DFT results

r2SCAN meta-GGA gives MnSe (P-43m, no. 215) a unit-cell volume (Z = 4) of 225.1 Å³. PET-OMat-S (machine-learned potential) gives BaZrPd2Sb2 (P-3m1) a unit-cell volume of 151.4 Å³, a number of formula units Z of 1 and a volume per atom of 25.23 Å³. rev-vdW-DF2 gives GeSi6C7 (R3m) a unit-cell volume (hexagonal axes) of 469.0 Å³, a number of atoms in the cell of 42 and a volume per atom of 11.17 Å³. r2SCAN meta-GGA gives Li3PrAs2 (P-3m1, no. 164) a unit-cell volume of 112.9 Å³ and a number of formula units Z of 1. rigid-ion Morse (force field) predicts that BaCaTi2O6 (P4/mmm, no. 123) has a unit-cell volume of 121.1 Å³ and a number of atoms in the cell of 10. r2SCAN meta-GGA predicts that TiGaO3 (R-3, no. 148) has a unit-cell volume (hexagonal axes, Z = 6) of 303.9 Å³. r2SCAN meta-GGA gives Er3CuGe3 (C2/m) a unit-cell volume (28 atoms) of 563.4 Å³. r2SCAN meta-GGA predicts that LiGe2 (R-3m, no. 166) has a unit-cell volume (hexagonal axes) of 177.6 Å³ and a number of formula units Z of 3. SOGGA predicts that Cd3SeTe2 (P63mc, no. 186) has a unit-cell volume of 381.7 Å³ and a number of atoms in the cell of 12. DFT (PBE) predicts that Cu4SbAs (P4mm) has a unit-cell volume of 94.07 Å³ and a number of formula units Z of 1. HSE06 hybrid DFT predicts that BiB2O4F (Cm, no. 8) has a unit-cell volume (Z = 2) of 261.3 Å³. PET-OMat-S+D3(BJ) (machine-learned potential) predicts that Cd2AsCl (R3m, no. 160) has a unit-cell volume (hexagonal axes, Z = 3) of 351.6 Å³.